tetragonal PbCs (space group I41/acd, tetragonal) by DFT-r2SCAN → average phonon frequency of the Cs atoms 45 cm-1, average phonon frequency of the Pb atoms 62 cm-1
monoclinic Cu2Ba2O3 (space group C2/m, monoclinic) by DFT-r2SCAN → average phonon frequency of the Ba atoms 96 cm-1, average phonon frequency of the Cu atoms 173 cm-1, average phonon frequency of the O atoms 352 cm-1
orthorhombic Pt5Ni (space group Cmmm, orthorhombic) by DFT-r2SCAN → average phonon frequency of the Ni atoms 168 cm-1, average phonon frequency of the Pt atoms 120 cm-1
trigonal CoBa3Sb2O9 (space group P-3m1, trigonal) by r²SCAN+U → average phonon frequency of the Ba atoms 114 cm-1, average phonon frequency of the Co atoms 189 cm-1, average phonon frequency of the Sb atoms 236 cm-1, average phonon frequency of the O atoms 378 cm-1
tetragonal In2BiSe4 (space group P4/nnc, tetragonal) by r²SCAN+rVV10 → average phonon frequency of the Bi atoms 73 cm-1, average phonon frequency of the In atoms 123 cm-1, average phonon frequency of the Se atoms 136 cm-1
PrBi2O4Br (space group P4/mmm) by DFT-r2SCAN → average phonon frequency of the Pr atoms 143 cm-1, average phonon frequency of the Bi atoms 108 cm-1, average phonon frequency of the O atoms 375 cm-1, average phonon frequency of the Br atoms 78 cm-1
monoclinic CdHg2Te3 (space group Cc, monoclinic) by r²SCAN+rVV10 → average phonon frequency of the Hg atoms 58 cm-1, average phonon frequency of the Cd atoms 94 cm-1, average phonon frequency of the Te atoms 109 cm-1
tetragonal Sn2ZnGd (space group P4/nmm, tetragonal) by DFT-r2SCAN → average phonon frequency of the Gd atoms 100 cm-1, average phonon frequency of the Zn atoms 117 cm-1, average phonon frequency of the Sn atoms 101 cm-1
trigonal ordered Hg0.5Cd0.5Se (space group P3m1, trigonal) by r²SCAN+rVV10 → average phonon frequency of the Hg atoms 58 cm-1, average phonon frequency of the Cd atoms 98 cm-1, average phonon frequency of the Se atoms 146 cm-1
triclinic K2H7P3O9 (space group P-1, triclinic) by DFT-r2SCAN → average phonon frequency of the K atoms 119 cm-1, average phonon frequency of the H atoms 1518 cm-1, average phonon frequency of the P atoms 563 cm-1, average phonon frequency of the O atoms 466 cm-1
orthorhombic NbLaSr2N4 (space group Pmn21, orthorhombic) by DFT-r2SCAN → average phonon frequency of the Sr atoms 143 cm-1, average phonon frequency of the La atoms 124 cm-1, average phonon frequency of the Nb atoms 256 cm-1, average phonon frequency of the N atoms 434 cm-1
rhombohedral TlSc3B4O12 (space group R32, rhombohedral) by DFT-r2SCAN → average phonon frequency of the Tl atoms 90 cm-1, average phonon frequency of the Sc atoms 286 cm-1, average phonon frequency of the B atoms 889 cm-1, average phonon frequency of the O atoms 491 cm-1
tetragonal beryllium selenide (space group P42/mnm, tetragonal) by DFT-r2SCAN → average phonon frequency of the Be atoms 466 cm-1, average phonon frequency of the Se atoms 165 cm-1
monoclinic BaCl2·2H2O (space group P21/c, monoclinic) by DFT-r2SCAN → average phonon frequency of the Ba atoms 84 cm-1, average phonon frequency of the O atoms 372 cm-1, average phonon frequency of the H atoms 1652 cm-1, average phonon frequency of the Cl atoms 132 cm-1
monoclinic CrP2O8 (space group C2/c, monoclinic) by DFT-r2SCAN → ⟨ωph⟩ 515 cm-1, Debye characteristic temperature from the first moment of the phonon spectrum 989 K, maximum phonon gap 157 cm-1, energy of zero-point lattice vibrations 95.8 meV/atom, constant-volume specific heat (Cv, 298 K) 0.713 kJ/(kg K)
orthorhombic MnCa2As2 (space group Cmc21, orthorhombic) by DFT-r2SCAN → average phonon frequency of the Ca atoms 171 cm-1, average phonon frequency of the Mn atoms 164 cm-1, average phonon frequency of the As atoms 144 cm-1